Simulation summary

TiPd<sub>3</sub>Pt<sub>6</sub> [P2<sub>1</sub>/m, #11]
functional: r²SCAN
energy above hull: 25 meV/atom
cohesive energy: 5.50 eV/atom
states at Fermi level: 1.03 per eV per atom
unenhanced Sommerfeld coefficient: 24.3 mJ/(mol K²)
density: 16.86 g/cm³
formation energy with spin-orbit coupling: -0.383 eV/atom

SrRhSn<sub>2</sub> [Cmcm, #63]
functional: r²SCAN
energy above hull: 0.0 meV/atom
cohesive energy: 4.12 eV/atom
states at Fermi level: 0.49 per eV per atom
unenhanced Sommerfeld coefficient: 4.60 mJ/(mol K²)
density: 6.90 g/cm³
formation energy with spin-orbit coupling: -0.680 eV/atom

K3PbCe2S6 [C2/m]
functional: r²SCAN+rVV10
energy above hull: 0.0 meV/atom
cohesive energy: 4.53 eV/atom
states at Fermi level: 0.90 per eV per atom
unenhanced Sommerfeld coefficient: 25.3 mJ/(mol K²)
density: 4.02 g/cm³
formation energy with spin-orbit coupling: -1.757 eV/atom

AmSe2Cl2 [C2/m]
functional: r²SCAN+rVV10
energy above hull: 129 meV/atom
cohesive energy: 3.63 eV/atom
states at Fermi level: 0.35 per eV per atom
unenhanced Sommerfeld coefficient: 4.15 mJ/(mol K²)
density: 5.13 g/cm³
formation energy with spin-orbit coupling: -1.514 eV/atom

LaCr<sub>4</sub>N<sub>4</sub> [I4/m, #87]
functional: r²SCAN
energy above hull: 76 meV/atom
cohesive energy: 4.95 eV/atom
states at Fermi level: 0.18 per eV per atom
unenhanced Sommerfeld coefficient: 3.87 mJ/(mol K²)
density: 6.64 g/cm³

CaYIr<sub>6</sub>B<sub>4</sub> [Pmmm, #47]
functional: r²SCAN
energy above hull: 19 meV/atom
cohesive energy: 6.84 eV/atom
states at Fermi level: 0.24 per eV per atom
unenhanced Sommerfeld coefficient: 6.7 mJ/(mol K²)
density: 13.81 g/cm³
formation energy with spin-orbit coupling: -0.678 eV/atom

Zr<sub>2</sub>Ti<sub>5</sub>Co<sub>2</sub>Ni [P4/mbm, #127]
functional: r²SCAN
energy above hull: 55 meV/atom
cohesive energy: 5.09 eV/atom
states at Fermi level: 0.96 per eV per atom
unenhanced Sommerfeld coefficient: 22.6 mJ/(mol K²)
density: 6.16 g/cm³

V6MnRu [Amm2]
functional: r²SCAN
energy above hull: 41 meV/atom
cohesive energy: 4.90 eV/atom
states at Fermi level: 0.78 per eV per atom
unenhanced Sommerfeld coefficient: 14.64 mJ/(mol K²)
density: 7.44 g/cm³

MnNiRuSn [F-43m]
functional: r²SCAN
energy above hull: 23 meV/atom
cohesive energy: 4.57 eV/atom
states at Fermi level: 0.27 per eV per atom
unenhanced Sommerfeld coefficient: 2.52 mJ/(mol K²)
density: 9.53 g/cm³
formation energy with spin-orbit coupling: -0.212 eV/atom

LaTa<sub>4</sub>Ge<sub>2</sub> [Cmmm, #65]
functional: r²SCAN
energy above hull: 109 meV/atom
cohesive energy: 6.59 eV/atom
states at Fermi level: 0.59 per eV per atom
unenhanced Sommerfeld coefficient: 9.80 mJ/(mol K²)
density: 12.01 g/cm³
formation energy with spin-orbit coupling: -0.373 eV/atom

Ca2IrCu3Ge4 [P-4m2]
functional: r²SCAN
energy above hull: 63 meV/atom
cohesive energy: 4.28 eV/atom
states at Fermi level: 0.36 per eV per atom
unenhanced Sommerfeld coefficient: 8.5 mJ/(mol K²)
density: 7.19 g/cm³
formation energy with spin-orbit coupling: -0.429 eV/atom

BaCa<sub>4</sub>Rh [C2/c, #15]
functional: r²SCAN
energy above hull: 41 meV/atom
cohesive energy: 2.80 eV/atom
states at Fermi level: 0.69 per eV per atom
unenhanced Sommerfeld coefficient: 9.72 mJ/(mol K²)
density: 2.81 g/cm³

Ba<sub>3</sub>Ag<sub>2</sub>Sn<sub>4</sub> [C2/m, #12]
functional: r²SCAN
energy above hull: 14 meV/atom
cohesive energy: 3.39 eV/atom
states at Fermi level: 0.60 per eV per atom
unenhanced Sommerfeld coefficient: 12.69 mJ/(mol K²)
density: 6.01 g/cm³
formation energy with spin-orbit coupling: -0.624 eV/atom

Ga<sub>2</sub>Al<sub>5</sub> [R-3m, #166]
functional: r²SCAN
energy above hull: 156 meV/atom
cohesive energy: 3.22 eV/atom
states at Fermi level: 0.39 per eV per atom
unenhanced Sommerfeld coefficient: 6.44 mJ/(mol K²)
density: 3.90 g/cm³

HfTiGe4 [Amm2]
functional: r²SCAN
energy above hull: 52 meV/atom
cohesive energy: 4.86 eV/atom
states at Fermi level: 0.27 per eV per atom
unenhanced Sommerfeld coefficient: 3.78 mJ/(mol K²)
density: 8.44 g/cm³
formation energy with spin-orbit coupling: -0.435 eV/atom

GaTh4Se3 [Pm-3m]
functional: r²SCAN+rVV10
energy above hull: 0.0 meV/atom
cohesive energy: 6.05 eV/atom
states at Fermi level: 0.77 per eV per atom
unenhanced Sommerfeld coefficient: 14.40 mJ/(mol K²)
density: 9.65 g/cm³
formation energy with spin-orbit coupling: -1.480 eV/atom

Sc<sub>2</sub>Nb<sub>3</sub>Ge<sub>4</sub> [P2<sub>1</sub>/c, #14]
functional: r²SCAN
energy above hull: 8 meV/atom
cohesive energy: 5.54 eV/atom
states at Fermi level: 0.43 per eV per atom
unenhanced Sommerfeld coefficient: 9.18 mJ/(mol K²)
density: 6.90 g/cm³

V<sub>6</sub>Mo<sub>5</sub>Pd [Immm, #71]
functional: r²SCAN
energy above hull: 2 meV/atom
cohesive energy: 5.17 eV/atom
states at Fermi level: 0.52 per eV per atom
unenhanced Sommerfeld coefficient: 14.6 mJ/(mol K²)
density: 8.67 g/cm³

Sr<sub>3</sub>FeGe<sub>2</sub>O<sub>9</sub> [P-3m1, #164]
functional: r²SCAN+U
energy above hull: 73 meV/atom
states at Fermi level: 0.19 per eV per atom
unenhanced Sommerfeld coefficient: 6.8 mJ/(mol K²)
density: 5.99 g/cm³

Sr<sub>2</sub>Al<sub>3</sub>Ge [R-3m, #166]
functional: r²SCAN
energy above hull: 109 meV/atom
cohesive energy: 3.39 eV/atom
states at Fermi level: 0.41 per eV per atom
unenhanced Sommerfeld coefficient: 5.82 mJ/(mol K²)
density: 3.97 g/cm³

Rh<sub>3</sub>In<sub>4</sub> [R-3m, #166]
functional: r²SCAN
energy above hull: 5 meV/atom
cohesive energy: 4.19 eV/atom
states at Fermi level: 0.47 per eV per atom
unenhanced Sommerfeld coefficient: 7.77 mJ/(mol K²)
density: 9.95 g/cm³

CaRu<sub>2</sub>C<sub>2</sub> [I4/mmm, #139]
functional: r²SCAN
energy above hull: 217 meV/atom
cohesive energy: 5.90 eV/atom
states at Fermi level: 0.34 per eV per atom
unenhanced Sommerfeld coefficient: 4.00 mJ/(mol K²)
density: 6.21 g/cm³

Pd<sub>2</sub>CuAu [Fm-3m, #225]
functional: r²SCAN
energy above hull: 58 meV/atom
cohesive energy: 3.94 eV/atom
states at Fermi level: 0.58 per eV per atom
unenhanced Sommerfeld coefficient: 5.48 mJ/(mol K²)
density: 13.14 g/cm³
formation energy with spin-orbit coupling: -0.068 eV/atom

C15 ZrV2 [Fd-3m]
functional: r²SCAN
energy above hull: 63 meV/atom
cohesive energy: 4.95 eV/atom
states at Fermi level: 1.42 per eV per atom
unenhanced Sommerfeld coefficient: 10.02 mJ/(mol K²)
density: 6.28 g/cm³
expt.: Sommerfeld coefficient = 49.5 mJ/(mol K²) (Laves phase), density = 6.4 g/cm³